Simulation summary

| Compound | Symmetry | Method | Remark | Result |
|---|---|---|---|---|
| CdInCrS₄ | Imma, No. 74 | r2SCAN meta-GGA | - | total spin moment 0.00 μB per formula unit |
| ScAl₃N₄ | Cm, No. 8 | r2SCAN meta-GGA | - | total spin moment 0.00 μB/formula unit |
| CaPd₆As | Fm3̄m, No. 225 | r2SCAN meta-GGA | - | net moment 0.00 μB/formula unit |
| Ti₁₁OsO₂₄ | C222, No. 21 | r2SCAN+U | - | total spin moment 0.00 μB per formula unit |
| NaAl(CO₃)₂·10H₂O | P1̄, No. 2 | r2SCAN+rVV10 | - | total magnetic moment 0.00 μB/formula unit |
| hetaerolite (zinc manganese oxide) | - | PBE+U | in its own antiferromagnetic order | net magnetic moment 0.00 μB per formula unit |
| Ta₃WMoAs₄ | Cm, No. 8 | r2SCAN meta-GGA | - | net magnetic moment 0.00 μB/formula unit |
| BaSr(O₂)₂ | C2/m, No. 12 | r2SCAN meta-GGA | - | magnetic moment 0.00 μB/formula unit |
| Al₄GeSb₂Te | I4̄2m, No. 121 | r2SCAN+rVV10 | - | net moment per formula unit 0.00 μB |
| NaLa₃CdO₆ | R3̄c, No. 167 | r2SCAN meta-GGA | - | total spin moment per formula unit 0.00 μB |
| Pb4BiFeTi4O15 | Cmm2 | r2SCAN+U | - | net magnetic moment per formula unit 0.00 μB |
| B1 potassium bromide | - | optB86b-vdW | - | magnetic moment per formula unit 0.00 μB |
| RhBe | Pm3̄m, No. 221 | DFT (PBEsol) | - | magnetic moment 0.00 μB/formula unit |
| cubic perovskite NH₄MnCl₃ | P4̄3m, No. 215 | r2SCAN+rVV10 | - | magnetic moment per formula unit 0.00 μB |
| YNbO₄ (yttrium orthoniobate) | I4₁/amd, No. 141 | r2SCAN meta-GGA | - | total spin moment 0.00 μB per formula unit |
| ThSc₂ | R3̄m, No. 166 | r2SCAN meta-GGA | - | net magnetic moment per formula unit 0.00 μB |